Calculations on Tl3TaTe4 (No. 217) with r2SCAN+rVV10 yield an energy of formation of -0.35 eV per atom.
Calculations on La2O2S(01-11) (P-3m1) on NaCl(100) (Fm-3m) with r2SCAN+rVV10 yield a work of separation of 0.643 J/m², a shortest distance across of 2.34 Å and an interface dipole of 0.294 eV.
Calculations on C24H24N2O12 (No. 2) with r2SCAN+rVV10 yield a field gradient Vzz (N) of -2.52 ×10²¹ V/m², a field gradient's asymmetry (N) of 0.75, a quadrupole coupling size (N) of 1.25 MHz and a highest NQR line (N) of 1.17 MHz.
With DFT (r2SCAN), we obtain for Sc3Cu2Zn3 (P-62m) a resistivity times mean free path along worst axis of 28.8 ×10⁻¹⁶ Ω m².